Computed values

Calculations on monoclinic GaCuSeS in Cc with HSE06 + SOC yield a largest principal value of the undoped σ/τ tensor at 900 K of 0.00011 ×10¹⁸ per Ω m s, a relaxation-time-normalized conductivity at 900 K (undoped, second-highest principal value) of 9.9e-05 ×10¹⁸ per Ω m s and an undoped electrical conductivity normalised by relaxation time τ (third principal axis, 900 K) of 9.8e-05 ×10¹⁸ per Ω m s.
With r2SCAN + SOC, we obtain for YAsS in Pnma (remark: The undoped crystal's own electrons and holes change the coefficient by 10 μV/K or more up to 10¹⁹ per cm³ at 300 K, up to 10¹⁹ at 600 K and up to 10²⁰ at 900 K, and the second set's often at heavier doping and lower temperature too. Those values, of which some even have their sign reversed, hang on the gap, and on giving electrons and holes the same relaxation time. r2SCAN usually makes a gap too narrow) a ratio of a-axis electrical conductivity to relaxation time at room temperature without doping of 0.040 ×10¹⁸ per Ω m s, a ratio of a-axis electrical conductivity to relaxation time at 600 K without doping of 0.16 ×10¹⁸ per Ω m s, a ratio of a-axis electrical conductivity to relaxation time at 900 K without doping of 0.36 ×10¹⁸ per Ω m s, a σb/τ (undoped, 300 K) of 5.2 ×10¹⁸ per Ω m s, a σb/τ (undoped, 600 K) of 20 ×10¹⁸ per Ω m s and a σb/τ (undoped, 900 K) of 37 ×10¹⁸ per Ω m s.